Formula	Symmetry	Case	Method	Result
RbHgPuTe3	P21/m	-	r²SCAN+rVV10	absolute value of the spin moment μ_S at the Pu site (SOC included) 4.76 Bohr magnetons; net spin moment with SOC 4.86 μB per formula unit
intermetallic CaCu4Zn8	I4/mmm	-	r²SCAN	Ca-site V_zz 1.00 ×10²¹ V/m²; Ca-site field-gradient asymmetry parameter 0.00; unsigned quadrupole coupling constant (QCC) of Ca 0.982 MHz; Ca NQR frequency ν_NQR (highest line) 0.210 MHz; Cu-site V_zz -2.37 ×10²¹ V/m²; Cu-site field-gradient asymmetry parameter 0.14
intermetallic MgHg2	I4/mmm	-	r²SCAN	D(E_F) with spin-orbit interaction 0.25 per eV per atom
Rh2B (rhodium boride)	Pnma	(010) surface, 3.8 Å film	vdW-DF-cx	density of states N(E) averaged over approximately E_F ± 0.2 eV 1.458 states/eV per atom
BaPt4As6 (barium platinum arsenide)	C2/c	(110) surface, a half-occupied layer of Pt termination above Pt, from the bulk band edges	r²SCAN	surface ionization potential (IP) 4.87 eV
intermetallic MgHfPt2	Fm-3m	-	r²SCAN	color coordinate L* 77; CIELAB a* 15; CIELAB b* 28; C*_ab 32
ErAgGe (erbium silver germanide)	P-62m	-	HSE06	Seebeck coefficient S (undoped, DOS scattering, 300 K) -17 μV/K; Seebeck coefficient S (undoped, DOS scattering, 600 K) -16 μV/K; Seebeck coefficient S (undoped, DOS scattering, 900 K) -9 μV/K
Li2MgZnAs2 (lithium magnesium zinc arsenide)	P-4m2	-	r²SCAN	formation energy relative to the convex hull 17 meV/atom; cohesive energy per atom 2.76 eV per atom; volumetric mass density 3.82 g/cc
intermetallic Pt3Cu2Al	Cmmm	-	r²SCAN	bulk modulus B_0 212 GPa
Ti6Ga2N (titanium gallium nitride)	P4/mmm	-	r²SCAN	occupation n_2p per N atom 4.2; centroid of the occupied N 2p PDOS (E_F = 0) -5.59 eV
BeHg6Te7 (beryllium mercury telluride)	R3m	-	PBEsol	lowest q = 0 optical phonon frequency ν_opt (minus sign if imaginary) 14.27 1/cm
(101) Cu2GeSe2Te2Zn surface	C2	-	r²SCAN+rVV10	VBM depth below vacuum (semi-local functional) 4.99 eV; surface electron affinity (semilocal DFT) 4.86 eV